Computed values

Task: estimate the r2SCAN+rVV10 result for Fm-3m TiN(100) on C2/m MgV2O6(201).
Answer: shortest interatomic distance across the interface 1.83 Å and interfacial dipole -3.12 eV

Task: estimate the r2SCAN+rVV10 result for SrNbO<sub>3</sub>(010)/tetragonal ZrO<sub>2</sub>(001), coincidence cell 2.
Answer: shortest interatomic distance across the interface 2.09 Å and interfacial dipole -1.96 eV

Task: estimate the r2SCAN+rVV10 result for YScO<sub>3</sub>(110)/trigonal GeO<sub>2</sub>(10-10).
Answer: shortest interatomic distance across the interface 1.73 Å

Q: What does r2SCAN+rVV10 give for IrGe(001)/AlGaAs<sub>2</sub>(001) [zincblende (100)]?
A: The shortest interatomic distance across the interface is 2.46 Å and the interfacial dipole is 0.268 eV.

Q: What does r2SCAN+rVV10 give for Mo<sub>3</sub>Al<sub>2</sub>C(110)/AlInP<sub>2</sub>(100) [zincblende (110)]?
A: The shortest interatomic distance across the interface is 2.31 Å and the interfacial dipole is -0.336 eV.

Task: estimate the r2SCAN+rVV10 result for Cmcm TiSi2(010) on Pa-3 FeS2(100).
Answer: shortest interatomic distance across the interface 2.33 Å and interfacial dipole -0.42 eV

Q: What does r2SCAN+rVV10 give for BaMoO<sub>3</sub>(100)/monoclinic HfO<sub>2</sub>(111)?
A: The shortest interatomic distance across the interface is 2.06 Å and the interfacial dipole is -0.533 eV.

Task: estimate the r2SCAN+rVV10 result for PrH<sub>2</sub>(111)/Ge(111).
Answer: shortest interatomic distance across the interface 3.23 Å